fourfold F beside Y in HfO2, 3.2 nm on 1.4 nm of SiO2 | HSE06 trap levels in a multiphonon trap-assisted tunnelling and Tsu-Esaki device model | log10 of the gate leakage in A/cm²: -4.25